Computed values

Within r2SCAN+rVV10 shifted to the HSE06 gap, Ga7Te10 in R32 is found to have a refractive index extrapolated to infinite wavelength of 3.00, an electronic dielectric constant of 8.98, an optical constant n at 589 nm of 3.50, a birefringence in the long-wavelength limit of 0.030, a double refraction for 589 nm light of 0.178 and a direct absorption edge (α = 1 μm⁻¹) of 1.65 eV. Within r2SCAN+rVV10, Bi5NaTi3 in P6/mmm is found to have a ⟨q_Bader⟩(Na) of 0.87 e, a ⟨q_Bader⟩(Ti) of 0.91 e and a ⟨q_Bader⟩(Bi) of -0.72 e.